{"compound": "IrCu3", "space_group": "Pm-3m", "method": "r2SCAN", "net moment [μB/formula unit]": 0.00}
{"compound": "ZrTiGa", "space_group": "P4/nmm", "method": "r2SCAN", "magnetic moment per formula unit [μB]": 0.9}
{"compound": "CsPt2Cd3", "space_group": "Cmcm", "method": "r2SCAN", "magnetic moment [μB per formula unit]": 0.00}
{"compound": "K2BiAs", "space_group": "P2_12_12_1", "method": "r²SCAN+rVV10", "magnetic moment [μB per formula unit]": 0.00}